Calculated properties

Ga6GeAs4Se5 in C2 was studied in r2SCAN+rVV10, where its atomic volume equals 24 A^3/atom.

UTeBr3 in P2/c was studied in r2SCAN+rVV10, where its spin splitting between the valence band edges equals 0.18 eV and its conduction band edge splitting ΔEc between spin channels equals 1.14 eV.

GeSe in Cmcm was studied in AFQMC on cohesion (with the RPA's size correction), where its atomisation energy per atom calculated with AFQMC equals 3.404 eV/atom and its fraction of the cohesive energy due to electron correlation equals 62 %. Experimentally, GeSe (Pnma) has a cohesive energy of 3.33 eV per atom (heats of formation).

Within HSE06+BSE, ScCsMo2O8 in P-3m1 is found to have an EB of the lowest-lying direct exciton of 1.892 eV, a lowest dipole-allowed exciton energy of 3.837 eV and a refractive index at 589 nm including excitonic effects of 1.863.

LaAsO3 in P21/c (at 300 kelvin) was studied in r2SCAN meta-GGA, where its median phonon MFP for thermal transport equals 33 nm, its median velocity of the phonons responsible for heat conduction equals 2.6 km s⁻¹ and its thermal-conductivity-weighted median phonon lifetime equals 12 ps.

Ba8Pd5Ag in I-4 was studied in r2SCAN meta-GGA, where its atomic volume equals 35 A^3/atom.

La6CoRu in R-3 was studied in r2SCAN meta-GGA, where its interband ε2 at 0.5 eV equals 70, its interband ε2 at 0.75 eV equals 43, its interband ε2 at 1 eV equals 42, its interband ε2 at 1.25 eV equals 36, its interband ε2 at 1.5 eV equals 28 and its interband ε2 at 2 eV equals 20.

Within HSE06 hybrid DFT, Mg3ZnO4 in Pmn21 is found to have a κ_lat (a axis, 300 K, HSE06 BTE) of 31.08 W/m·K, a phononic thermal conductivity κph parallel to the crystallographic b axis at room temperature from the BTE at the HSE06 level of 29.33 W/m·K, a lattice thermal conductivity along the c axis at room temperature (BTE, HSE06) of 36.22 W/m·K, a mean free path above which phonons carry half of the heat at room temperature (Boltzmann transport, HSE06) of 104.1 nm, a HSE06-BTE average κ_lat at room temperature with no isotope scattering of 34.46 W/m·K and a relative contribution of four-phonon processes to the scattering of heat-carrying modes at room temperature, from the Boltzmann transport equation with HSE06 of 3.9 %.

Within WC, Ba2AuN in R-3m (remark: doubtful: it includes the strain energy of another functional's geometry) is found to have a ΔHf of -0.7 eV/atom.

GeSi8C in R3m (+1% (10-10) biaxial strain) was studied in r2SCAN meta-GGA, where its softest optical mode frequency at q = 0 (negative if unstable) equals 76.11 1/cm.

Within r2SCAN meta-GGA, Sc5ZrIn6 in Immm is found to have a Vzz at the Zr nucleus of 0.82 ×10²¹ V/m², a quadrupole asymmetry parameter for zirconium of 0.78, a magnitude of the Zr quadrupole coupling constant of 3.47 MHz and a highest Zr NQR frequency of 0.952 MHz.

Within HSE06 hybrid DFT, a (010)-oriented SrTeO4 surface in P2/c (d_slab = 6.0 Å) is found to have a mean distance to the closest neighbouring atom of 1.974 Å, a film thickness t from the outermost nuclear positions of 4.236 Å and a min. internuclear distance of 1.822 Å.

ThV4O12 in I41/acd was studied in r2SCAN shifted to the HSE06 gap, where its no(589 nm) equals 2.11 and its c-axis refractive index at 589 nm equals 2.09.

Within r2SCAN meta-GGA, a neutral P vacancy (V(P)) in beta-BaP2O6 (Wyckoff position 4a at (0.04, 0.32, 0.65), P-rich limit) is found to have a defect formation enthalpy ΔHf of 10.0 eV.

Within TM, CaPbGa2O5 in Cm (remark: doubtful: the cell isn't fully relaxed) is found to have an orientationally averaged effective hole mass (harmonic average) of 1.335 m_0 and an E_mix (ref. Ca2Ga2O5 and Pb2Ga2O5, both Ima2) of 15.30 meV atom⁻¹.

Sc3ZrCu4 in P4/mmm was studied in r2SCAN meta-GGA, where its B0 equals 102 GPa.

Mobile holes (h⁺) in BeGeN2 in Pna21 was studied in HSE06 + spin-orbit coupling, where its thermopower S with 1e+18 carriers/cm³ at room temperature equals 556 uV/K, its thermopower S with 1e+19 carriers/cm³ at room temperature equals 362 uV/K, its thermopower S with 1e+20 carriers/cm³ at room temperature equals 194 uV/K and its thermopower S with 1e+21 carriers/cm³ at room temperature equals 77 uV/K.

Within r2SCAN+rVV10, Rb4Ta2S11 in Pca21 is found to have a ΔE_hull of 3 meV atom⁻¹, a cohesive energy Ec of 4.27 eV/atom, a mass per unit volume of 3.79 g cm⁻³ and an E_form (SOC) of -1.104 eV/atom.

Within r2SCAN shifted to the HSE06 gap, Nd3ReO7 in Cmcm is found to have a static index of refraction (electronic only) of 2.23, an optical permittivity ε_opt of 4.96, a n(589 nm) of 2.12, an optical birefringence (λ → ∞) of 0.083, a Δn at 589 nm of 0.670 and a threshold energy for direct absorption of 1 per micrometer of 1.75 eV.

Within r2SCAN meta-GGA, La2Pd6Ge3 in P-62m is found to have a R at λ = 450 nm of 50 %, a R at λ = 550 nm of 53 %, a R at λ = 633 nm of 53 % and a R at λ = 650 nm of 54 %.

Within r2SCAN meta-GGA, Ba5Pd2Ga in I4/mcm is found to have a magnitude of the Ga quadrupole coupling constant of 4.40 MHz and a highest Ga NQR frequency of 2.20 MHz.

Within r2SCAN+rVV10, SnTeSe3 in P63mc is found to have a wavelength of the reflectance dip of 510 nm and a reflectance at the dip of 54 %.

Pt3Se2 in R32 was studied in r2SCAN meta-GGA, where its interband ε2 at 3 eV equals 9.9 and its interband ε2 at 5 eV equals 6.8.

Within DFT (PBEsol), In5GaP6 in P3m1 is found to have a ΔHf of -0.2 eV/atom.